According to r²SCAN, Y2ScZn2 in Immm has a plasma frequency of 3.32 eV, a rms Fermi velocity of 3.27 ×10⁵ m/s, a resistivity times mean free path of 15.9 ×10⁻¹⁶ Ω m², a lowest plasma frequency of 2.26 eV, a highest plasma frequency of 4.27 eV and a resistivity times mean free path along best axis of 9.82 ×10⁻¹⁶ Ω m².
At the r²SCAN level, ScCoNi2C in P4/mmm shows a plasma frequency of 2.90 eV, a rms Fermi velocity of 3.14 ×10⁵ m/s, a resistivity times mean free path of 20.4 ×10⁻¹⁶ Ω m², a lowest plasma frequency of 2.85 eV, a highest plasma frequency of 2.98 eV and a resistivity times mean free path along best axis of 17.8 ×10⁻¹⁶ Ω m².
At the r²SCAN level, Mn3FeNi12 in P4/mmm shows a plasma frequency of 5.28 eV, a rms Fermi velocity of 5.30 ×10⁵ m/s, a resistivity times mean free path of 11.3 ×10⁻¹⁶ Ω m², a lowest plasma frequency of 5.13 eV, a highest plasma frequency of 5.35 eV and a resistivity times mean free path along best axis of 10.6 ×10⁻¹⁶ Ω m².
At the r²SCAN level, Ba3Pd2 in R-3c shows a plasma frequency of 2.04 eV, a rms Fermi velocity of 3.67 ×10⁵ m/s, a resistivity times mean free path of 46.4 ×10⁻¹⁶ Ω m², a lowest plasma frequency of 1.82 eV, a highest plasma frequency of 2.42 eV and a resistivity times mean free path along best axis of 34.1 ×10⁻¹⁶ Ω m².
According to r²SCAN, Co3Sn7 in Im-3m has a plasma frequency of 1.56 eV, a rms Fermi velocity of 2.64 ×10⁵ m/s and a resistivity times mean free path of 60.0 ×10⁻¹⁶ Ω m².
According to r²SCAN, La2MgSn2 in P4/mbm has a plasma frequency of 2.20 eV, a rms Fermi velocity of 3.59 ×10⁵ m/s, a resistivity times mean free path of 38.3 ×10⁻¹⁶ Ω m², a lowest plasma frequency of 2.08 eV, a highest plasma frequency of 2.41 eV and a resistivity times mean free path along best axis of 33.4 ×10⁻¹⁶ Ω m².
At the r²SCAN level, NaLa2PtO6 in P2_1/c shows a plasma frequency of 0.41 eV, a rms Fermi velocity of 0.62 ×10⁵ m/s, a resistivity times mean free path of 208 ×10⁻¹⁶ Ω m², a lowest plasma frequency of 0.32 eV, a highest plasma frequency of 0.51 eV and a resistivity times mean free path along best axis of 144 ×10⁻¹⁶ Ω m².
At the r²SCAN level, LaYGa6 in P4/mmm shows a plasma frequency of 6.21 eV, a rms Fermi velocity of 8.02 ×10⁵ m/s, a resistivity times mean free path of 11.1 ×10⁻¹⁶ Ω m², a lowest plasma frequency of 6.17 eV, a highest plasma frequency of 6.28 eV and a resistivity times mean free path along best axis of 10.9 ×10⁻¹⁶ Ω m².
According to r²SCAN, BaCaMgSn2 in I-4m2 has a plasma frequency of 1.36 eV, a rms Fermi velocity of 3.37 ×10⁵ m/s, a resistivity times mean free path of 93.2 ×10⁻¹⁶ Ω m², a lowest plasma frequency of 1.19 eV, a highest plasma frequency of 1.44 eV and a resistivity times mean free path along best axis of 83.3 ×10⁻¹⁶ Ω m².
According to r²SCAN, Sr2Ni16Ga in R3m has a plasma frequency of 2.88 eV, a rms Fermi velocity of 2.00 ×10⁵ m/s, a resistivity times mean free path of 17.3 ×10⁻¹⁶ Ω m², a lowest plasma frequency of 2.60 eV, a highest plasma frequency of 3.02 eV and a resistivity times mean free path along best axis of 15.7 ×10⁻¹⁶ Ω m².
At the r²SCAN level, Nb2Co7 in Fmmm shows a plasma frequency of 2.91 eV, a rms Fermi velocity of 2.03 ×10⁵ m/s, a resistivity times mean free path of 14.0 ×10⁻¹⁶ Ω m², a lowest plasma frequency of 2.85 eV, a highest plasma frequency of 2.98 eV and a resistivity times mean free path along best axis of 13.3 ×10⁻¹⁶ Ω m².
At the r²SCAN level, SrCuIn2 in Cmcm shows a plasma frequency of 4.47 eV, a rms Fermi velocity of 7.02 ×10⁵ m/s, a resistivity times mean free path of 18.3 ×10⁻¹⁶ Ω m², a lowest plasma frequency of 4.12 eV, a highest plasma frequency of 4.75 eV and a resistivity times mean free path along best axis of 16.6 ×10⁻¹⁶ Ω m².